According to r²SCAN, Pt3 Ti1 Zn2 (space group P-3m1, #164) has a unit-cell volume (12 atoms) of 176.4 Å³.
According to GGA-PBEsol, Ag2 Ba1 Mg1 O8 V2 (space group P-3, #147) has a conventional cell volume of 186.2 Å³ and a number of atoms in the cell of 14.
According to r²SCAN, cobalt distannide (space group I4/mcm, #140) has a volume of the conventional unit cell (12 atoms) of 216.2 Å³.
According to PBEsol+D3(BJ), CsMgBr3 (space group P63/mmc) has a volume of the conventional unit cell of 300.3 Å³, a number of atoms in the cell of 10 and a volume per atom of 30.03 Å³.
According to r2SCAN+rVV10, I1 N2 Ra2 (space group C2/c, #15) has a conventional cell volume of 577.8 Å³ and a number of atoms in the cell of 20.
According to r²SCAN, Hf1 Mn1 Pd2 (space group Fm-3m, #225) has a unit cell volume of 266.2 Å³ and a number of formula units Z of 4.
At the r2SCAN+SOC level, Al3 Ga1 Hf2 (space group R-3m, #166) shows a volume of the conventional unit cell (hexagonal axes) of 303.4 Å³, a number of formula units Z of 3 and a volume per atom of 16.86 Å³.
According to PET-OMAD-S+D3(BJ) (machine-learned potential), Cd3 Hg3 S3 Se2 Te1 (space group P31m, #157) has a cell volume V (Z = 1) of 320.4 Å³ and a volume per atom of 26.70 Å³.
According to r²SCAN, WNi2Al (space group Fm-3m) has a volume of the unit cell of 202.3 Å³ and a number of atoms in the cell of 16.
At the PET-OMAD-S (machine-learned potential) level, Sn3SeTe2 (space group I4/mmm) shows a volume of the unit cell of 353.6 Å³, a number of formula units Z of 2 and a volume per atom of 29.47 Å³.
According to r²SCAN, rocksalt cesium chloride has a unit-cell volume of 344.0 Å³, a number of atoms in the cell of 8 and a volume per atom of 43.00 Å³.
According to r²SCAN, Ag1 Li2 S6 Sc3 (space group P31m, #157) has a unit cell volume of 240.6 Å³ and a number of formula units Z of 1.